| crystal | symmetry | theory | result |
|---|---|---|---|
| Nb6Sn2As | P-62m, #189 | GGA-PBEsol | cell volume (Z = 1) 163.7 Å³; volume per atom 18.19 Å³ |
| Ag3Al4 | C2/m, #12 | MACE-MPA-0 (machine-learned potential) | cell volume 234.5 Å³; number of atoms in the cell 14 |
| Na4BeO3 | Imm2, #44 | HSE | cell volume (Z = 2) 196.8 Å³; volume per atom 12.30 Å³ |
| VPtPdCu | F-43m | r²SCAN | cell volume (Z = 4) 220.2 Å³ |
| NbMo3N4 | P-6m2, #187 | GGA-PBEsol | cell volume 80.17 Å³; number of atoms in the cell 8; volume per atom 10.02 Å³ |
| ZrTiS4Br4 | C2, #5 | rVV10 | cell volume 511.7 Å³; number of formula units Z 2 |
| zinc-blende GaN | - | PET-OMAD-S (machine-learned potential) | cell volume 91.08 Å³; number of atoms in the cell 8 |
| Na2VOsO6 | R-3, #148 | GGA-PBEsol | cell volume (hexagonal axes) 318.2 Å³; number of atoms in the cell 30 |
| CaMg2Ag2 | I4/mmm | LDA | cell volume 217.3 Å³; number of atoms in the cell 10 |
| CsIrS2 | P-3m1 | AM05 | cell volume (Z = 1) 89.35 Å³ |
| LiAs4S6I | P-31m, #162 | HSE06+D3 | cell volume 288.1 Å³; number of formula units Z 1 |
| RbLi3Br4 | Pmn21 | r²SCAN | cell volume 478.1 Å³; number of formula units Z 2 |
| ReB2 | P63/mmc | r²SCAN | cell volume (Z = 4) 106.6 Å³; volume per atom 8.884 Å³ |
| Al2BP2As | P3m1 | rMS-RPBEl | cell volume 112.0 Å³; number of formula units Z 1 |
| CdPb3Te4 | Pmm2, #25 | PET-OMat-S (machine-learned potential) | cell volume 276.5 Å³; number of formula units Z 1 |
| Pt5Ru | Cmmm | r²SCAN | cell volume (12 atoms) 180.4 Å³ |
| Fe2Ti3O9 | C2/c, #15 | r²SCAN | cell volume (Z = 4) 577.4 Å³; volume per atom 10.31 Å³ |
| Zr2TiO6 | P2_1/c, #14 | r²SCAN | cell volume 412.9 Å³; number of formula units Z 4 |
| LiAu2Ga2 | Pmmn | r2SCAN+rVV10 | cell volume 170.9 Å³; number of atoms in the cell 10 |
| YScO4 | Cm, #8 | LDA | cell volume (12 atoms) 133.5 Å³; volume per atom 11.13 Å³ |
| zinc-blende CdSe | F-43m, #216 | r²SCAN | cell volume (Z = 4) 231.3 Å³ |
| orthorhombic perovskite SmScO3 | - | r2SCAN0 | cell volume 250.6 Å³; number of atoms in the cell 20 |
| Hg3BeS4 | Pmn2_1, #31 | r2SCAN+rVV10 | cell volume (Z = 2) 353.1 Å³ |
| BaSrTiSe4 | P2_1/m, #11 | r²SCAN | cell volume 429.7 Å³; number of formula units Z 2 |